First-principles data

* chalcopyrite CuInSe2 (space group I-42d): SevenNet-l3i5 (machine-learned potential) unit-cell volume (16 atoms) 406.3 Å³